We ran r2SCAN+rVV10 on CaGeN₂ (I4̄2d, tetragonal) (partner: Ag(111)) and found that its r2SCAN+rVV10 work of adhesion Wad with Ag(111) is 0.96 J/m^2, its wetting ratio with the silver (111) surface calculated using r2SCAN with the rVV10 van der Waals correction is 0.41 and its excess energy per unit area of the interface with silver (111) at the r²SCAN+rVV10 level is 1.88 J/m^2.